Calculated properties

We ran r2SCAN + spin-orbit coupling on Ca₃Ce₂ThN₆ (C2/m) and found that its r2SCAN gap with the coupling is 1.25 eV.

We ran r2SCAN + spin-orbit coupling on SrYCuTeS₂ (Cmcm) and found that its r2SCAN gap with the coupling is 0.97 eV.

When RbZnInAs₂ (C2/m) is calculated with r2SCAN + spin-orbit coupling, the r2SCAN gap with the coupling is 0.80 eV.

When TlGaO2 (Ima2) is calculated with r2SCAN + spin-orbit coupling, the r2SCAN gap with the coupling is 2.55 eV.

We ran r2SCAN + spin-orbit coupling on C₄H₁₀Cl₄S₂Te (P2₁) and found that its r2SCAN gap with the coupling is 2.39 eV.

When TlAuS (Pmma) is calculated with r2SCAN + spin-orbit coupling, the r2SCAN gap with the coupling is 0.00 eV.

When C₆H₁₄N₈NiO₂ (P2₁/c) is calculated with r2SCAN + spin-orbit coupling, the r2SCAN gap with the coupling is 1.46 eV.

When LaAgOTe (P4/nmm) is calculated with r2SCAN + spin-orbit coupling, the r2SCAN gap with the coupling is 1.79 eV.